1. CaP (calcium phosphide) in P-62m, evaluated at temperature T = 600 K: DFT (r2SCAN) frequency at 50% cumulative lattice thermal conductivity for 100 nm grains 112 cm-1, frequency at 90% cumulative lattice thermal conductivity for 100 nm grains 206 cm-1